At the DFT (LDA) level, CsCl-type OsAl shows a unit-cell volume of 26.26 Å³ and a number of formula units Z of 1.